Calculated properties

When LiSm₂Rh₂ [#71] is calculated with the free ion's multiplets, the free f ion's effective moment at 300 K is 1.6 μB.